Simulation summary

* La$_{3}$N$_{4}$Th (Pm$\bar{3}$m): DFT-PBE volume 18 A^3/atom